First-principles data

Within LDA, cubic Al4AsN3 [P-43m] is found to have an AlAs–AlN mixing energy (F-43m endmembers as reference) of 368.9 meV per atom.